DFT results

Calculations on Nb4PdPt3Ge4 [Pm] with HSEsol yield a unit cell volume of 185.9 Å³ and a number of atoms in the cell of 12.

With r2SCAN+rVV10, we obtain for BrCdNO3 [Cc, #9] a unit cell volume of 424.1 Å³ and a number of atoms in the cell of 24.

With DFT (PBEsol), we obtain for ILaO4Sb2 [P4/mmm, #123] a unit cell volume of 143.1 Å³ and a number of atoms in the cell of 8.

With DFT (r2SCAN), we obtain for ScCoRuGe [F-43m] a unit cell volume (Z = 4) of 219.5 Å³.